{"formula": "Au2SnTe (gold tin telluride)", "sg": "P2_1/m, #11", "xc": "r²SCAN+rVV10", "states at the Fermi level per eV per atom of its element (Au 5d)": 0.088, "states at the Fermi level per eV per atom of its element (Sn 5s)": 0.095, "states at the Fermi level per eV per atom of its element (Sn 5p)": 0.27, "states at the Fermi level per eV per atom of its element (Te 5s)": 0.020, "states at the Fermi level per eV per atom of its element (Te 5p)": 0.34}
{"formula": "Ba2MgAg3Bi4 intermetallic", "sg": "P-4m2, #115", "xc": "r²SCAN+rVV10", "states at the Fermi level per eV per atom of its element (Ba 5d)": 0.089, "states at the Fermi level per eV per atom of its element (Ag 4d)": 0.024, "states at the Fermi level per eV per atom of its element (Bi 6s)": 0.017, "states at the Fermi level per eV per atom of its element (Bi 6p)": 0.18}
{"formula": "Ba2Mg16Ga", "sg": "R3m", "xc": "DFT-r2SCAN", "states at the Fermi level per eV per atom of its element (Ba 5d)": 1.11, "states at the Fermi level per eV per atom of its element (Ga 4s)": 0.036, "states at the Fermi level per eV per atom of its element (Ga 4p)": 0.57}
{"formula": "Hf3In intermetallic", "sg": "I4/mmm, #139", "xc": "DFT-r2SCAN", "states at the Fermi level per eV per atom of its element (Hf 5d)": 0.70, "states at the Fermi level per eV per atom of its element (In 5s)": 0.038, "states at the Fermi level per eV per atom of its element (In 5p)": 0.51}
{"formula": "WMnRuGa", "sg": "F-43m", "xc": "DFT-r2SCAN", "states at the Fermi level per eV per atom of its element (W 5d)": 0.18, "states at the Fermi level per eV per atom of its element (Mn 3d)": 0.22, "states at the Fermi level per eV per atom of its element (Ru 4d)": 0.096, "states at the Fermi level per eV per atom of its element (Ga 4s)": 0.001, "states at the Fermi level per eV per atom of its element (Ga 4p)": 0.021}
{"formula": "cerium disilicide", "sg": "I4_1/amd, #141", "xc": "DFT-r2SCAN", "states at the Fermi level per eV per atom of its element (Ce 5d)": 0.47, "states at the Fermi level per eV per atom of its element (Ce 4f)": 0.97, "states at the Fermi level per eV per atom of its element (Si 3p)": 0.21}
{"formula": "BaPtSb (barium platinum antimonide)", "sg": "P6_3/mmc, #194", "xc": "r²SCAN+rVV10", "states at the Fermi level per eV per atom of its element (Ba 5d)": 0.45, "states at the Fermi level per eV per atom of its element (Pt 5d)": 0.81, "states at the Fermi level per eV per atom of its element (Sb 5s)": 0.029, "states at the Fermi level per eV per atom of its element (Sb 5p)": 1.24}
{"formula": "Zr2FeCu intermetallic", "sg": "P4/mmm, #123", "xc": "DFT-r2SCAN", "states at the Fermi level per eV per atom of its element (Zr 4d)": 0.88, "states at the Fermi level per eV per atom of its element (Fe 3d)": 0.68, "states at the Fermi level per eV per atom of its element (Cu 3d)": 0.19}
{"formula": "YHf4Ir5 intermetallic", "sg": "P4/mmm, #123", "xc": "DFT-r2SCAN", "states at the Fermi level per eV per atom of its element (Y 4d)": 0.40, "states at the Fermi level per eV per atom of its element (Hf 5d)": 0.42, "states at the Fermi level per eV per atom of its element (Ir 5d)": 0.60}
{"formula": "CmCu2P2", "sg": "P-3m1, #164", "xc": "DFT-r2SCAN", "states at the Fermi level per eV per atom of its element (Cm 6d)": 0.32, "states at the Fermi level per eV per atom of its element (Cm 5f)": 0.18, "states at the Fermi level per eV per atom of its element (Cu 3d)": 0.31, "states at the Fermi level per eV per atom of its element (P 3p)": 0.56}
{"formula": "Rb3Pb2CeSe6", "sg": "C2/m", "xc": "r²SCAN+rVV10", "states at the Fermi level per eV per atom of its element (Pb 6s)": 0.54, "states at the Fermi level per eV per atom of its element (Pb 6p)": 0.020, "states at the Fermi level per eV per atom of its element (Ce 5d)": 0.19, "states at the Fermi level per eV per atom of its element (Ce 4f)": 0.89, "states at the Fermi level per eV per atom of its element (Se 4p)": 0.73}
{"formula": "Ag1 Se1 Sn1 Te1", "sg": "R-3m, #166", "xc": "r²SCAN+rVV10", "states at the Fermi level per eV per atom of its element (Ag 4d)": 0.057, "states at the Fermi level per eV per atom of its element (Sn 5s)": 0.25, "states at the Fermi level per eV per atom of its element (Sn 5p)": 0.087, "states at the Fermi level per eV per atom of its element (Te 5s)": 0.005, "states at the Fermi level per eV per atom of its element (Te 5p)": 0.36, "states at the Fermi level per eV per atom of its element (Se 4p)": 0.30}
{"formula": "CoCu2 intermetallic", "sg": "Cmcm, #63", "xc": "DFT-r2SCAN", "states at the Fermi level per eV per atom of its element (Co 3d)": 0.74, "states at the Fermi level per eV per atom of its element (Cu 3d)": 0.11}
{"formula": "Au4Zn5 intermetallic", "sg": "I4/mmm, #139", "xc": "DFT-r2SCAN", "states at the Fermi level per eV per atom of its element (Au 5d)": 0.057, "states at the Fermi level per eV per atom of its element (Zn 3d)": 0.005}
{"formula": "Ta2Ga5", "sg": "P4/mbm", "xc": "DFT-r2SCAN", "states at the Fermi level per eV per atom of its element (Ta 5d)": 0.53, "states at the Fermi level per eV per atom of its element (Ga 4s)": 0.038, "states at the Fermi level per eV per atom of its element (Ga 4p)": 0.20}
{"formula": "Co4NiIr4 intermetallic", "sg": "I4/mmm, #139", "xc": "DFT-r2SCAN", "states at the Fermi level per eV per atom of its element (Co 3d)": 1.09, "states at the Fermi level per eV per atom of its element (Ni 3d)": 0.70, "states at the Fermi level per eV per atom of its element (Ir 5d)": 0.83}
{"formula": "LaCo2Sb2 (lanthanum cobalt antimonide)", "sg": "P4/nmm, #129", "xc": "DFT-r2SCAN", "states at the Fermi level per eV per atom of its element (La 5d)": 0.59, "states at the Fermi level per eV per atom of its element (La 4f)": 0.11, "states at the Fermi level per eV per atom of its element (Co 3d)": 0.79, "states at the Fermi level per eV per atom of its element (Sb 5s)": 0.023, "states at the Fermi level per eV per atom of its element (Sb 5p)": 0.25}
{"formula": "Ti4Pd2Pt3 intermetallic", "sg": "C2/m, #12", "xc": "DFT-r2SCAN", "states at the Fermi level per eV per atom of its element (Ti 3d)": 0.92, "states at the Fermi level per eV per atom of its element (Pd 4d)": 0.20, "states at the Fermi level per eV per atom of its element (Pt 5d)": 0.19}
{"formula": "Rh3PdAl4 intermetallic", "sg": "P4/mmm, #123", "xc": "DFT-r2SCAN", "states at the Fermi level per eV per atom of its element (Rh 4d)": 0.39, "states at the Fermi level per eV per atom of its element (Pd 4d)": 0.27, "states at the Fermi level per eV per atom of its element (Al 3p)": 0.19}
{"formula": "La2RhPt3Zn4", "sg": "P-4m2", "xc": "DFT-r2SCAN", "states at the Fermi level per eV per atom of its element (La 5d)": 0.80, "states at the Fermi level per eV per atom of its element (La 4f)": 0.091, "states at the Fermi level per eV per atom of its element (Rh 4d)": 0.37, "states at the Fermi level per eV per atom of its element (Pt 5d)": 0.17, "states at the Fermi level per eV per atom of its element (Zn 3d)": 0.009}
{"formula": "Nb4MoGe3 (niobium molybdenum germanide)", "sg": "I4/mcm, #140", "xc": "DFT-r2SCAN", "states at the Fermi level per eV per atom of its element (Nb 4d)": 0.81, "states at the Fermi level per eV per atom of its element (Mo 4d)": 0.88, "states at the Fermi level per eV per atom of its element (Ge 4s)": 0.013, "states at the Fermi level per eV per atom of its element (Ge 4p)": 0.13}
{"formula": "Pt3Cd2Ga intermetallic", "sg": "R-3m, #166", "xc": "DFT-r2SCAN", "states at the Fermi level per eV per atom of its element (Pt 5d)": 0.18, "states at the Fermi level per eV per atom of its element (Cd 4d)": 0.005, "states at the Fermi level per eV per atom of its element (Ga 4s)": 0.057, "states at the Fermi level per eV per atom of its element (Ga 4p)": 0.23}
{"formula": "Ag3 S2 Se2 Sn1", "sg": "C2, #5", "xc": "r²SCAN+rVV10", "states at the Fermi level per eV per atom of its element (Ag 4d)": 0.50, "states at the Fermi level per eV per atom of its element (Sn 5s)": 0.009, "states at the Fermi level per eV per atom of its element (Sn 5p)": 0.045, "states at the Fermi level per eV per atom of its element (Se 4p)": 1.14, "states at the Fermi level per eV per atom of its element (S 3p)": 0.80}
{"formula": "Ag3SnSb (silver tin antimonide)", "sg": "P2_1/m, #11", "xc": "DFT-r2SCAN", "states at the Fermi level per eV per atom of its element (Ag 4d)": 0.064, "states at the Fermi level per eV per atom of its element (Sn 5s)": 0.11, "states at the Fermi level per eV per atom of its element (Sn 5p)": 0.48, "states at the Fermi level per eV per atom of its element (Sb 5s)": 0.040, "states at the Fermi level per eV per atom of its element (Sb 5p)": 0.68}
{"formula": "YbCrMnP2 (ytterbium chromium manganese phosphide)", "sg": "I-4m2, #119", "xc": "DFT-r2SCAN", "states at the Fermi level per eV per atom of its element (Yb 5d)": 0.10, "states at the Fermi level per eV per atom of its element (Yb 4f)": 1.15, "states at the Fermi level per eV per atom of its element (Cr 3d)": 0.81, "states at the Fermi level per eV per atom of its element (Mn 3d)": 0.52, "states at the Fermi level per eV per atom of its element (P 3p)": 0.26}
{"formula": "TiMo7 intermetallic", "sg": "P4/mmm, #123", "xc": "DFT-r2SCAN", "states at the Fermi level per eV per atom of its element (Ti 3d)": 0.38, "states at the Fermi level per eV per atom of its element (Mo 4d)": 0.41}
{"formula": "Sr2AgAu4Zn3 intermetallic", "sg": "P-4m2, #115", "xc": "DFT-r2SCAN", "states at the Fermi level per eV per atom of its element (Sr 4d)": 0.53, "states at the Fermi level per eV per atom of its element (Ag 4d)": 0.041, "states at the Fermi level per eV per atom of its element (Au 5d)": 0.065, "states at the Fermi level per eV per atom of its element (Zn 3d)": 0.006}
{"formula": "As2 P2 Zr7", "sg": "Imm2, #44", "xc": "DFT-r2SCAN", "states at the Fermi level per eV per atom of its element (Zr 4d)": 0.65, "states at the Fermi level per eV per atom of its element (As 4s)": 0.007, "states at the Fermi level per eV per atom of its element (As 4p)": 0.075, "states at the Fermi level per eV per atom of its element (P 3p)": 0.050}
{"formula": "Se1 Si1 U1", "sg": "I4/mmm, #139", "xc": "DFT-r2SCAN", "states at the Fermi level per eV per atom of its element (U 6d)": 0.13, "states at the Fermi level per eV per atom of its element (U 5f)": 1.64, "states at the Fermi level per eV per atom of its element (Si 3p)": 0.20, "states at the Fermi level per eV per atom of its element (Se 4p)": 0.090}
{"formula": "Ba5PdAu2O", "sg": "Cmc21", "xc": "DFT-r2SCAN", "states at the Fermi level per eV per atom of its element (Ba 5d)": 0.48, "states at the Fermi level per eV per atom of its element (Pd 4d)": 0.038, "states at the Fermi level per eV per atom of its element (Au 5d)": 0.019, "states at the Fermi level per eV per atom of its element (O 2p)": 0.042}
{"formula": "V6Ga2Al", "sg": "P-1", "xc": "DFT-r2SCAN", "states at the Fermi level per eV per atom of its element (V 3d)": 0.97, "states at the Fermi level per eV per atom of its element (Ga 4s)": 0.019, "states at the Fermi level per eV per atom of its element (Ga 4p)": 0.15, "states at the Fermi level per eV per atom of its element (Al 3p)": 0.094}
{"formula": "ZnGa intermetallic", "sg": "P4/mmm, #123", "xc": "DFT-r2SCAN", "states at the Fermi level per eV per atom of its element (Zn 3d)": 0.012, "states at the Fermi level per eV per atom of its element (Ga 4s)": 0.12, "states at the Fermi level per eV per atom of its element (Ga 4p)": 0.31}